Computed values

r²SCAN predicts that AuNbRu2 (P4/mmm) has a nearest-neighbour Nb–Ru distance of 2.75 Å and a nearest-neighbour Ru–Au distance of 2.75 Å.